Calculated properties

Formula, Symmetry, System, Method, Remark, Result
zirconium niobium carbide Zr2NbC3, Fddd, single copper impurity atom, r2SCAN, -, heat of solution of Cu 2.67 eV; heat of solution of Cu at saturation 2.67 eV; change of volume by one atom of Cu 9.3 Å³; excess of the heat at saturation over that from the element 0.00 eV
magnesium cobalt vanadium oxide Mg2CoV2O8, Cmce, -, r2SCAN+U and HSE06, -, electronic permittivity 3.87; ionic permittivity 5.39; refractive index 1.97; birefringence 0.098; reflectance below the gap 0.106; electronic polarisability 16.7 Å³ per formula unit
CsKSeS, P3m1, -, r2SCAN+rVV10, -, mean Bader charge (Cs) 0.77 e; mean Bader charge (K) 0.81 e; mean Bader charge (Se) -0.69 e; mean Bader charge (S) -0.90 e
lanthanum zinc germanide La5ZnGe2, I4/mcm, -, r2SCAN, -, volume 29.4 Å³/atom
thorium iron silicide ThFe2Si2, I4/mmm, -, r2SCAN, -, log moment slope with log volume 1.59; hydrostatic bulk modulus 125 GPa
barium aluminum arsenide Ba3Al3As5, R-3c, "vacancy on the Al sublattice (V_Al), atomic position 18e: 0.27, 0, 0.25", HSE06, -, transition level above valence band (-1/-3) 1.23 eV; transition level below conduction band (-1/-3) 0.72 eV
Ca5As3, P63/mcm, -, r2SCAN+rVV10, -, nearest neighbours (Ca–As) 2.90 Å
gallium aluminum nitride Ga5Al3N8, Amm2, -, PBEsol, -, hole mass (harmonic mean over directions) 0.536 m_e
Ba4NpSe6, R-3c, -, r2SCAN+rVV10, -, net magnetic moment 0.27 μB/atom
HfNb2C3, P-3m1, -, r2SCAN, -, interband ε2 (3 eV) 9.0; interband ε2 (5 eV) 12
C14 Laves phase TbRe2, -, -, r2SCAN, "metallic, and in good metals electrons carry most of the heat", bulk over shear modulus 4.47; longitudinal sound speed 4.19 km/s; transverse sound speed 1.74 km/s; mean sound speed 1.97 km/s; Debye temperature 221 K; minimum lattice thermal conductivity 0.61 W/(m K)
YbRh2, Fd-3m, -, r2SCAN, -, permittivity at 633 nm (ε1) -19; permittivity at 633 nm (ε2) 23